DFT results

Formula & Symmetry & Theory & Net moment per formula unit [μB] \\
\hline
rhombohedral ScSbS₃ & #161 & r2SCANh & 0.00 \\
α-Ti₃O₅ & - & HSE & 0.00 \\